Calculated properties

At the r2SCAN level, gudmundite (FeSSb) shows a conduction-band effective mass along c of 2.1 m_0, an electron m* (∥ b) of 4.4 m_0 and an electron effective mass perpendicular to the bc plane of 7.1 m_0. At the r2SCAN+rVV10 level, Cl2Cs2I2Pd (Cmmm, #65) shows a me* along a of 0.24 m_0, an electron m* (∥ b) of 0.93 m_0 and a conduction-band effective mass along c of 24 m_0. According to r2SCAN+U, Ba2FeScO5 (P21/m) has an effective mass of electrons at an angle of 2° to the crystallographic c axis of 7.3 m_0, a me* (2° from a*) of 15 m_0 and an electron m* (∥ b) of 25 m_0. According to r2SCAN+rVV10, KInBrCl (P4mm) has an effective mass of conduction electrons within the a–b plane of 0.24 m_0 and a conduction-band effective mass along c of 1.5 m_0.